Bi3AsSe3 (P21/m)
functional: r2SCAN+rVV10
volume of the unit cell: 416.2 Å³
number of formula units Z: 2

Al2NP (P3m1)
functional: r2SCAN
unit-cell volume: 59.75 Å³
number of formula units Z: 1

ScSeF (P63mc)
functional: HSE12
unit-cell volume: 106.3 Å³
number of atoms in the cell: 6

SrCoSi (P4/nmm)
functional: MACE-MPA-0 (machine-learned potential)
unit-cell volume: 135.5 Å³
number of atoms in the cell: 6
volume per atom: 22.58 Å³

TaW2Cu (Fm-3m)
functional: OFR2
unit cell volume: 244.9 Å³
number of atoms in the cell: 16

GaAlB2As3P (Pm)
functional: PBEsol
unit cell volume (Z = 1): 139.4 Å³

TiS3 (P21/m)
functional: PBE+D3(BJ)
conventional cell volume: 142.1 Å³
number of formula units Z: 2
volume per atom: 17.77 Å³

ordered Sn0.5Ge1.5C3 (I-4m2)
functional: PBEsol
unit-cell volume: 226.8 Å³
number of atoms in the cell: 20

La2ScGa2 (C2/m)
functional: r2SCAN
unit cell volume (20 atoms): 548.2 Å³

CuCd2O2Cl2 (I4/mmm)
functional: r2SCAN+rVV10
volume of the conventional unit cell: 209.0 Å³
number of formula units Z: 2
volume per atom: 14.93 Å³

VAl (Cmmm)
functional: r2SCAN
cell volume V: 58.16 Å³
number of atoms in the cell: 4

CsCuO (Cmcm)
functional: LDA
unit cell volume: 281.8 Å³
number of atoms in the cell: 12

ScInAl2N4 (P3m1)
functional: PET-OMat-S (machine-learned potential)
cell volume (8 atoms): 103.5 Å³
volume per atom: 12.94 Å³

YRhIn2 (Cmcm)
functional: PBEsol
unit cell volume: 337.4 Å³
number of atoms in the cell: 16

IrRh3Al4 (Im-3m)
functional: PBEsol
cell volume V (16 atoms): 211.1 Å³
volume per atom: 13.20 Å³

Ti4RuPd (P4/mmm)
functional: r2SCAN
unit-cell volume (Z = 1): 93.21 Å³

LiGaAs2O7 (C2)
functional: vdW-DF-C09
cell volume (Z = 2): 254.3 Å³

Sc11Nb3O24 (P1)
functional: r2SCAN
unit cell volume: 431.7 Å³
number of atoms in the cell: 38

gallium orthoniobate (C2/m)
functional: PET-MAD-S 1.6 (machine-learned potential)
cell volume V: 299.1 Å³
number of formula units Z: 4

Ba2RhH5 (I4mm)
functional: r2SCAN
volume of the conventional unit cell: 259.5 Å³
number of atoms in the cell: 16
volume per atom: 16.22 Å³

ZrMoH (Amm2)
functional: PET-OMat-S (machine-learned potential)
conventional cell volume: 80.72 Å³
number of formula units Z: 2

HgCd2SeTe2 (I-4m2)
functional: Stillinger-Weber (force field)
cell volume V: 380.4 Å³
number of atoms in the cell: 12

K3Ce2TiSe6 (C2/m)
functional: r2SCAN+rVV10
cell volume V (24 atoms): 693.1 Å³

CsNaTe (P4/nmm)
functional: HSE06
volume of the unit cell (6 atoms): 244.2 Å³

MoNiB2 (Pnma)
functional: r2SCAN
cell volume V (Z = 4): 147.5 Å³
volume per atom: 9.220 Å³

Sr18La2MgRu9O40 (C2/m)
functional: r2SCAN
unit cell volume (140 atoms): 1917 Å³

MgZr2O5 (Cmcm)
functional: PBEsol
unit-cell volume: 428.0 Å³
number of atoms in the cell: 32

Ta4AlGe (I422)
functional: PET-OMAD-S (machine-learned potential)
unit cell volume: 199.2 Å³
number of formula units Z: 2

Ga2SnTe (P-4m2)
functional: HSE06
unit cell volume (Z = 1): 120.9 Å³

SnCdS2 (R-3m)
functional: LDA
conventional cell volume (hexagonal axes, Z = 3): 256.2 Å³
volume per atom: 21.35 Å³

Lu3O4I (Cmcm)
functional: PBE
cell volume (Z = 4): 507.8 Å³

Ni8ZnSi2 (C2/m)
functional: r2SCAN
unit cell volume: 236.7 Å³
number of formula units Z: 2